First-principles data

ScAl$_{3}$O$_{6}$ (Cm, no. 8), lattice parameters set to ScGa$_{3}$O$_{6}$ values
functional: HSE06
calculated min. direct gap: 5.556 eV

ZrSnSe$_{4}$ (P2/m, no. 10), two-dimensional structure, 1 layer thick
functional: PBE+D3(BJ)
cleavage energy E$_{cl}$: 0.39 J m-2

Li5Fe4O9 (C2/m)
functional: r2SCAN+U
E$_{f}$: -1.83 eV atom⁻¹

MnF3 (C2/c)
functional: r2SCAN+U
net magnetization: 1.00 μB per atom